Calculated properties

LiHf2N3 (Immm)
functional: r²SCAN
net magnetization: 0.00 μ_B/atom

rhombohedral HfNbC2 (R3m, No. 160), on the lattice of TiNbC2
functional: PBEsol
softest optical mode frequency at q = 0 (negative if unstable): 171.8 cm-1

vertical zirconium disulfide/germanium monosulfide heterostructure of monolayers
functional: HSE06 with r²SCAN's spin-orbit shift
calculated bandgap of GeS: 2.38 eV
calculated bandgap of ZrS2: 1.98 eV

rhombohedral NaLi2InBr6 (R3, No. 146)
functional: r²SCAN+rVV10
mean Bader charge on sodium atoms: 0.87 e
mean Bader charge on lithium atoms: 0.91 e
mean Bader charge on indium atoms: 1.55 e
mean Bader charge on bromine atoms: -0.71 e